{"formula": "AtH₂Na₃", "sg": "I4/mmm, #139", "xc": "DFT (PBEsol)", "remark": "doubtful: two programs disagree under PBEsol", "ν (Hill average)": 0.283}